DFT results

Measurements on SnI2 (C2/m) find a heat capacity of 78.45 J/(mol K) (298.15 K). Within r2SCAN+rVV10, SnI2 [C2/m] is found to have an isochoric molar heat capacity at 50 K of 53.1 J/(mol K), an isochoric molar heat capacity at 100 K of 68.1 J/(mol K), an isochoric molar heat capacity at 200 K of 72.9 J/(mol K), an isochoric molar heat capacity at 298 K of 74.1 J/(mol K), an isochoric molar heat capacity at 600 K of 74.7 J/(mol K) and an isochoric molar heat capacity at 1000 K of 74.7 J/(mol K).

Zr2Se [Pnnm] was studied in r²SCAN, where its isochoric molar heat capacity at 50 K equals 18.6 J/(mol K), its isochoric molar heat capacity at 100 K equals 47.4 J/(mol K), its isochoric molar heat capacity at 200 K equals 66.0 J/(mol K), its isochoric molar heat capacity at 298 K equals 70.8 J/(mol K), its isochoric molar heat capacity at 600 K equals 73.8 J/(mol K) and its isochoric molar heat capacity at 1000 K equals 74.4 J/(mol K).

La3BiO3 [C2/m] was studied in r²SCAN, where its isochoric molar heat capacity at 50 K equals 55.3 J/(mol K), its isochoric molar heat capacity at 100 K equals 100.8 J/(mol K), its isochoric molar heat capacity at 200 K equals 143.5 J/(mol K), its isochoric molar heat capacity at 298 K equals 158.2 J/(mol K), its isochoric molar heat capacity at 600 K equals 170.1 J/(mol K) and its isochoric molar heat capacity at 1000 K equals 172.9 J/(mol K).

Within r2SCAN+rVV10, Cs2IrBr4Cl2 [I4/mmm] is found to have an isochoric molar heat capacity at 50 K of 113.4 J/(mol K), an isochoric molar heat capacity at 100 K of 172.8 J/(mol K), an isochoric molar heat capacity at 200 K of 207.9 J/(mol K), an isochoric molar heat capacity at 298 K of 216.9 J/(mol K), an isochoric molar heat capacity at 600 K of 222.3 J/(mol K) and an isochoric molar heat capacity at 1000 K of 224.1 J/(mol K).

ZnBeS2 [P3m1] was studied in r²SCAN, where its isochoric molar heat capacity at 50 K equals 13.6 J/(mol K), its isochoric molar heat capacity at 100 K equals 36.0 J/(mol K), its isochoric molar heat capacity at 200 K equals 68.4 J/(mol K), its isochoric molar heat capacity at 298 K equals 82.8 J/(mol K), its isochoric molar heat capacity at 600 K equals 94.8 J/(mol K) and its isochoric molar heat capacity at 1000 K equals 98.0 J/(mol K).

AgZnTe2 [I-42d] was studied in r2SCAN+rVV10, where its isochoric molar heat capacity at 50 K equals 49.6 J/(mol K), its isochoric molar heat capacity at 100 K equals 78.8 J/(mol K), its isochoric molar heat capacity at 200 K equals 93.6 J/(mol K), its isochoric molar heat capacity at 298 K equals 96.8 J/(mol K), its isochoric molar heat capacity at 600 K equals 99.2 J/(mol K) and its isochoric molar heat capacity at 1000 K equals 99.6 J/(mol K).

Within r²SCAN, LaAu2Si2 [I4/mmm] is found to have an isochoric molar heat capacity at 50 K of 52.0 J/(mol K), an isochoric molar heat capacity at 100 K of 83.5 J/(mol K), an isochoric molar heat capacity at 200 K of 109.0 J/(mol K), an isochoric molar heat capacity at 298 K of 117.0 J/(mol K), an isochoric molar heat capacity at 600 K of 122.5 J/(mol K) and an isochoric molar heat capacity at 1000 K of 124.0 J/(mol K).

Within r2SCAN+U, Ca4MnO5 [I4/m] is found to have an isochoric molar heat capacity at 50 K of 22 J/(mol K), an isochoric molar heat capacity at 100 K of 87 J/(mol K), an isochoric molar heat capacity at 200 K of 175 J/(mol K), an isochoric molar heat capacity at 298 K of 210 J/(mol K), an isochoric molar heat capacity at 600 K of 239 J/(mol K) and an isochoric molar heat capacity at 1000 K of 245 J/(mol K).

CuSb2F12 [P-1] was studied in r2SCAN+rVV10, where its isochoric molar heat capacity at 50 K equals 68 J/(mol K), its isochoric molar heat capacity at 100 K equals 153 J/(mol K), its isochoric molar heat capacity at 200 K equals 253 J/(mol K), its isochoric molar heat capacity at 298 K equals 302 J/(mol K), its isochoric molar heat capacity at 600 K equals 351 J/(mol K) and its isochoric molar heat capacity at 1000 K equals 366 J/(mol K).

Within r²SCAN, Zr3NbC4 [R-3m] is found to have an isochoric molar heat capacity at 50 K of 14.4 J/(mol K), an isochoric molar heat capacity at 100 K of 54.4 J/(mol K), an isochoric molar heat capacity at 200 K of 115.2 J/(mol K), an isochoric molar heat capacity at 298 K of 149.6 J/(mol K), an isochoric molar heat capacity at 600 K of 184.8 J/(mol K) and an isochoric molar heat capacity at 1000 K of 193.6 J/(mol K).

Cu2Al2TeS3 [C2] was studied in r²SCAN, where its isochoric molar heat capacity at 50 K equals 49.6 J/(mol K), its isochoric molar heat capacity at 100 K equals 102.4 J/(mol K), its isochoric molar heat capacity at 200 K equals 156.8 J/(mol K), its isochoric molar heat capacity at 298 K equals 177.6 J/(mol K), its isochoric molar heat capacity at 600 K equals 193.6 J/(mol K) and its isochoric molar heat capacity at 1000 K equals 197.6 J/(mol K).

Within r²SCAN, Ruddlesden-Popper K3Zn2F7 is found to have an isochoric molar heat capacity at 50 K of 67 J/(mol K), an isochoric molar heat capacity at 100 K of 164 J/(mol K), an isochoric molar heat capacity at 200 K of 245 J/(mol K), an isochoric molar heat capacity at 298 K of 271 J/(mol K), an isochoric molar heat capacity at 600 K of 292 J/(mol K) and an isochoric molar heat capacity at 1000 K of 296 J/(mol K).

ZnGaAlTe4 [I-4] was studied in r2SCAN+rVV10, where its isochoric molar heat capacity at 50 K equals 72.1 J/(mol K), its isochoric molar heat capacity at 100 K equals 121.8 J/(mol K), its isochoric molar heat capacity at 200 K equals 156.1 J/(mol K), its isochoric molar heat capacity at 298 K equals 165.9 J/(mol K), its isochoric molar heat capacity at 600 K equals 172.2 J/(mol K) and its isochoric molar heat capacity at 1000 K equals 173.6 J/(mol K).

MnZr(BO3)2 [R-3] was studied in r2SCAN+U, where its isochoric molar heat capacity at 50 K equals 18 J/(mol K), its isochoric molar heat capacity at 100 K equals 62 J/(mol K), its isochoric molar heat capacity at 200 K equals 124 J/(mol K), its isochoric molar heat capacity at 298 K equals 160 J/(mol K), its isochoric molar heat capacity at 600 K equals 212 J/(mol K) and its isochoric molar heat capacity at 1000 K equals 234 J/(mol K).

Within r²SCAN, Cu3InO6 [Cmmm] is found to have an isochoric molar heat capacity at 50 K of 22 J/(mol K), an isochoric molar heat capacity at 100 K of 69 J/(mol K), an isochoric molar heat capacity at 200 K of 147 J/(mol K), an isochoric molar heat capacity at 298 K of 189 J/(mol K), an isochoric molar heat capacity at 600 K of 231 J/(mol K) and an isochoric molar heat capacity at 1000 K of 243 J/(mol K).

HgInPSe [R3m] was studied in r2SCAN+rVV10, where its isochoric molar heat capacity at 50 K equals 41.6 J/(mol K), its isochoric molar heat capacity at 100 K equals 66.8 J/(mol K), its isochoric molar heat capacity at 200 K equals 87.2 J/(mol K), its isochoric molar heat capacity at 298 K equals 93.6 J/(mol K), its isochoric molar heat capacity at 600 K equals 98.0 J/(mol K) and its isochoric molar heat capacity at 1000 K equals 99.2 J/(mol K).

La2OTe2 [Ibam] was studied in r2SCAN+rVV10, where its isochoric molar heat capacity at 50 K equals 54.0 J/(mol K), its isochoric molar heat capacity at 100 K equals 88.5 J/(mol K), its isochoric molar heat capacity at 200 K equals 111.0 J/(mol K), its isochoric molar heat capacity at 298 K equals 118.0 J/(mol K), its isochoric molar heat capacity at 600 K equals 123.0 J/(mol K) and its isochoric molar heat capacity at 1000 K equals 124.0 J/(mol K).

In the lab, Cu2GeSe3 (Imm2) shows a heat capacity of 148 J/(mol K) (300 K). Within r²SCAN, orthorhombic Cu2GeSe3 is found to have an isochoric molar heat capacity at 50 K of 52.8 J/(mol K), an isochoric molar heat capacity at 100 K of 102.6 J/(mol K), an isochoric molar heat capacity at 200 K of 134.4 J/(mol K), an isochoric molar heat capacity at 298 K of 142.2 J/(mol K), an isochoric molar heat capacity at 600 K of 147.6 J/(mol K) and an isochoric molar heat capacity at 1000 K of 148.8 J/(mol K).

Sc4TiN4 [I4/m] was studied in r²SCAN, where its isochoric molar heat capacity at 50 K equals 8.1 J/(mol K), its isochoric molar heat capacity at 100 K equals 51.3 J/(mol K), its isochoric molar heat capacity at 200 K equals 133.2 J/(mol K), its isochoric molar heat capacity at 298 K equals 172.8 J/(mol K), its isochoric molar heat capacity at 600 K equals 209.7 J/(mol K) and its isochoric molar heat capacity at 1000 K equals 218.7 J/(mol K).

Ba3Mn2IrO9 [R-3m] was studied in r2SCAN+U, where its isochoric molar heat capacity at 50 K equals 63 J/(mol K), its isochoric molar heat capacity at 100 K equals 138 J/(mol K), its isochoric molar heat capacity at 200 K equals 248 J/(mol K), its isochoric molar heat capacity at 298 K equals 302 J/(mol K), its isochoric molar heat capacity at 600 K equals 352 J/(mol K) and its isochoric molar heat capacity at 1000 K equals 366 J/(mol K).

Within r²SCAN, Sc2Co3Si [P6_3/mmc] is found to have an isochoric molar heat capacity at 50 K of 21.6 J/(mol K), an isochoric molar heat capacity at 100 K of 75.0 J/(mol K), an isochoric molar heat capacity at 200 K of 122.4 J/(mol K), an isochoric molar heat capacity at 298 K of 136.2 J/(mol K), an isochoric molar heat capacity at 600 K of 146.4 J/(mol K) and an isochoric molar heat capacity at 1000 K of 148.2 J/(mol K).

PrSF [P4/nmm] was studied in r²SCAN, where its isochoric molar heat capacity at 50 K equals 13.8 J/(mol K), its isochoric molar heat capacity at 100 K equals 38.4 J/(mol K), its isochoric molar heat capacity at 200 K equals 61.2 J/(mol K), its isochoric molar heat capacity at 298 K equals 68.1 J/(mol K), its isochoric molar heat capacity at 600 K equals 73.2 J/(mol K) and its isochoric molar heat capacity at 1000 K equals 74.1 J/(mol K).

BaSr2F6 [I4/mmm] was studied in r²SCAN, where its isochoric molar heat capacity at 50 K equals 43.2 J/(mol K), its isochoric molar heat capacity at 100 K equals 118.8 J/(mol K), its isochoric molar heat capacity at 200 K equals 185.4 J/(mol K), its isochoric molar heat capacity at 298 K equals 205.2 J/(mol K), its isochoric molar heat capacity at 600 K equals 219.6 J/(mol K) and its isochoric molar heat capacity at 1000 K equals 222.3 J/(mol K).

Within r²SCAN, La2WO6 [Pmn2_1] is found to have an isochoric molar heat capacity at 50 K of 37.8 J/(mol K), an isochoric molar heat capacity at 100 K of 85.5 J/(mol K), an isochoric molar heat capacity at 200 K of 145.8 J/(mol K), an isochoric molar heat capacity at 298 K of 177.3 J/(mol K), an isochoric molar heat capacity at 600 K of 209.7 J/(mol K) and an isochoric molar heat capacity at 1000 K of 218.7 J/(mol K).